Formula, Space group, Case, Method, Remark, Result
WFeB, Pnma, -, r2SCAN, -, phonon entropy Sph(50 K) 3.0 J/(mol K); phonon entropy Sph(100 K) 15.3 J/(mol K); phonon entropy Sph(200 K) 42.0 J/(mol K); phonon entropy Sph(298 K) 63.9 J/(mol K); phonon entropy Sph(600 K) 110.1 J/(mol K); phonon entropy Sph(1000 K) 147.0 J/(mol K)
Ca2Au3Ga4Ge, P-4m2, -, r2SCAN, -, energy above the ground-state hull 23 meV/atom; cohesive energy Ec 3.51 eV per atom; DOS(EF) 0.36 per eV per atom; band value of the electronic specific heat coefficient 8.5 mJ/(mol K²); mass per unit volume 8.43 g/cc; spin-orbit-corrected formation energy per atom -0.565 eV per atom
Ni3Pt2 (101) surface, "I4/mmm, tetragonal", d_slab = 7.9 Å, PBEsol+DMFT, -, γ 57.80 mJ/(mol K²)
amorphous Hf56La44 oxide, -, -, r2SCAN+rVV10, a learned potential made the glass, lattice vibrational entropy at room temperature 2.79 k_B per atom; zero-point vibrational energy (ZPVE) 59.3 meV/atom